First-principles data

scheelite-type AgTcO$_{4}$ by r²SCAN => net moment 0.00 μB/formula unit
RbFeIrAs$_{2}$ [No. 119] by PBEsol => magnetic moment per formula unit 0.35 μB
Al$_{36}$IrB$_{11}$N$_{48}$ [No. 1] by r²SCAN => total magnetic moment per formula unit 0.00 Bohr magnetons
ScFeCo2 [R-3m] by PBE => magnetic moment per formula unit 4.54 μB